DFT results

Compound; Symmetry; Functional; Mean electron effective mass [m_e]
SrAg2GeSe4; Pmn21; r2SCAN+rVV10; 0.18